First-principles data

r²SCAN gives Hf2V3W4 (Immm) a mean interatomic distance between vanadium and its 14 nearest neighbouring atoms of 2.940 angstrom.